Calculated properties

Crystal; Symmetry; Functional; Remark; Result
Cu₂Rh₄WMo; Cmmm, no. 65; HSE06; -; conventional cell volume (16 atoms) 215.9 Å³
ZnAg₂Ba; P4mm, no. 99; r2SCAN; -; unit cell volume (Z = 1) 106.9 Å³
Al₂SrGe₂O₈; P3̄, no. 147; HSE06; -; volume of the unit cell (13 atoms) 190.7 Å³
ZnCd₁₅Se₁₆S₁₆; R3, no. 146; r2SCAN; -; "unit cell volume (hexagonal axes) 3282 Å³; number of atoms in the cell 144"
HfCs₂F₄Br₂; C2/m, no. 12; HSE06; doubtful: it relaxed to a cell whose proportions differ from the given one's by over 8%; volume of the conventional unit cell (Z = 2) 541.0 Å³
MgSnO3; Pm-3m; LAK; -; unit cell volume (Z = 1) 63.85 Å³
dicopper tin trisulfide; Imm2, no. 44; PET-MAD-S 1.6 (machine-learned potential); -; "unit-cell volume 240.0 Å³; number of formula units Z 2; volume per atom 20.00 Å³"
rock-salt chromium nitride; Fm3̄m, no. 225; PBEsol; not the ground state; "volume of the unit cell 66.83 Å³; number of formula units Z 4"
SrK₂Cl₄; I4̄2d, no. 122; r²SCAN+rVV10; -; unit cell volume (28 atoms) 747.0 Å³
CaFeO2; P-421m; r2SCAN; -; "unit-cell volume 99.76 Å³; number of formula units Z 2; volume per atom 12.47 Å³"
WMnMg₂N₄; Pmma, no. 51; r2SCAN; -; cell volume V (Z = 2) 154.4 Å³
cinnabar-type mercury selenide; -; PBEsol; -; unit cell volume (6 atoms) 151.4 Å³
CoNbSi; F4̄3m, no. 216; r2SCAN; -; "unit cell volume 175.6 Å³; number of atoms in the cell 12; volume per atom 14.63 Å³"
Ba₃O₂; P4/nmm, no. 129; rev-vdW-DF2; -; conventional cell volume (10 atoms) 269.3 Å³
NbCo; Pmma; r²SCAN+rVV10; -; "volume of the unit cell 55.19 Å³; number of atoms in the cell 4; volume per atom 13.80 Å³"
Cu₈PtFe₂; C2/m, no. 12; PET-OMat-S (machine-learned potential); -; "volume of the conventional unit cell 269.4 Å³; number of atoms in the cell 22"